Calculated properties

CsSnSe3 (P-1, no. 2) by r2SCAN+rVV10 -> magnetic moment 0.00 μB per atom